Computed values

At the r2SCAN+rVV10 level, NbMo<sub>2</sub>Tc<sub>3</sub> (space group P-3m1) shows a volume of 15 A^3/atom.
According to r2SCAN+rVV10, Tl<sub>3</sub>YNp<sub>2</sub>Se<sub>6</sub> (space group C2/m) has a volume of 30 A^3/atom.
At the HSEsol level, Pb<sub>4</sub>HgSeTe<sub>4</sub> (space group I4mm) shows a volume of 31 A^3/atom.
At the DFT (LDA) level, BeZn<sub>2</sub>S<sub>3</sub> (space group Imm2) (pressure: 6 GPa) shows a volume of 16 A^3/atom.
According to SOGGA11, Zn<sub>2</sub>Sn<sub>2</sub>As<sub>3</sub>Sb (space group P1) has a volume of 27 A^3/atom.
According to DFT (r2SCAN), SrPdAuGa2 (space group I-4m2) has a volume of 21 A^3/atom.
According to DFT (PBEsol), AuAsTe<sub>4</sub> (space group C2/m) (pressure: 3 GPa) has a volume of 25 A^3/atom.
At the DFT (r2SCAN) level, GdIr2Si2 (space group P4/nmm) shows a volume of 17 A^3/atom.